compound; space group; functional; remark; result
ordered Si0.75Ge0.25O2; Pmmm, orthorhombic; r²SCAN+D3(BJ); -; "unit cell volume 97.28 Å³; number of atoms in the cell 12"
LaHfNi; P4/nmm, tetragonal; PET-OMat-S (machine-learned potential); -; "unit-cell volume 137.9 Å³; number of formula units Z 2; volume per atom 22.99 Å³"
ZnSe; Pmmn; DFT-r2SCAN; -; "volume of the unit cell 295.6 Å³; number of formula units Z 6"
(NO2)PF6; R-3, rhombohedral; optB86b-vdW; -; "unit-cell volume (hexagonal axes) 365.1 Å³; number of formula units Z 3"
cubic PZO; Pm-3m, cubic; DFT-r2SCAN; -; "unit cell volume 71.56 Å³; number of formula units Z 1"
Y7AlGeSi7O28; P1; PBE0; -; "unit cell volume 554.4 Å³; number of formula units Z 1; volume per atom 12.60 Å³"
ErCuAs2; P4/nmm, tetragonal; DFT-PBE; not the ground state; "volume of the unit cell (Z = 2) 151.1 Å³; volume per atom 18.88 Å³"
monoclinic TaS3; P21/m; r²SCAN+rVV10; -; unit-cell volume (24 atoms) 449.8 Å³
Hf3Si3N8; R-3m; rev-vdW-DF2; -; "unit cell volume (hexagonal axes) 453.2 Å³; number of atoms in the cell 42"
CsAg2I3; Immm, orthorhombic; MS1; -; unit-cell volume (Z = 2) 480.3 Å³
titanium tritelluride (TiTe3); P21/m, monoclinic; HSE06+D3(BJ); -; unit cell volume (Z = 2) 197.5 Å³
Na2HgSe2; I4/mmm, tetragonal; MACE-MPA-0 (machine-learned potential); -; "volume of the conventional unit cell (10 atoms) 308.1 Å³; volume per atom 30.81 Å³"
titanium diantimonide (TiSb2); I4/mcm, tetragonal; DFT-r2SCAN; -; conventional cell volume (12 atoms) 260.2 Å³
Cu3SnI6; P312; r²SCAN+rVV10; -; "volume of the unit cell 628.2 Å³; number of formula units Z 2"
rock salt hafnium monocarbide; -; PBE0; -; "unit cell volume 100.0 Å³; number of formula units Z 4"
Si4Ge3C; P-43m, cubic; r²SCAN+rVV10; -; "unit cell volume 143.2 Å³; number of formula units Z 1; volume per atom 17.90 Å³"